formula	space group	functional	ΔH$_f$ [eV per atom]
NdAu2Sn	P63/mmc	r²SCAN	-0.76